Crystal, Symmetry, Method, Result
Li2CrZr2S6, "C2/m, No. 12", DFT (r2SCAN), asymmetry parameter η of the Zr EFG tensor 0.34; absolute value of the nuclear quadrupole coupling constant of zirconium 5.45 MHz; highest-frequency Zr NQR line 1.60 MHz
HfZr2AuN, "P4/mmm, No. 123", DFT (r2SCAN), asymmetry parameter η of the Hf EFG tensor 0.00; principal component of the electric field gradient at the zirconium site -13.8 ×10²¹ V/m²; asymmetry parameter η of the Zr EFG tensor 0.07
Ti3ZnN, P63/mmc, DFT (r2SCAN), asymmetry parameter η of the N EFG tensor 0.00; absolute value of the nuclear quadrupole coupling constant of nitrogen 0.821 MHz; highest-frequency N NQR line 0.615 MHz
Mn2PdTe4, "Fd-3m, No. 227", r2SCAN+rVV10, asymmetry parameter η of the Te EFG tensor 0.00
AcPtAl2Ge, "I4mm, No. 107", DFT (r2SCAN), asymmetry parameter η of the Ge EFG tensor 0.00
Ba4ZnNb3O12, "Im-3m, No. 229", DFT (r2SCAN), asymmetry parameter η of the Nb EFG tensor 0.00; absolute value of the nuclear quadrupole coupling constant of niobium 95.5 MHz; highest-frequency Nb NQR line 15.9 MHz
Ba2RhPt, "R3m, No. 160", r2SCAN+rVV10, asymmetry parameter η of the Rh EFG tensor 0.00
RbLiMnTe2, "I-4m2, No. 119", r2SCAN+rVV10, asymmetry parameter η of the Mn EFG tensor 0.00; absolute value of the nuclear quadrupole coupling constant of manganese 7.76 MHz; highest-frequency Mn NQR line 2.33 MHz; principal component of the electric field gradient at the tellurium site 10.1 ×10²¹ V/m²; asymmetry parameter η of the Te EFG tensor 0.84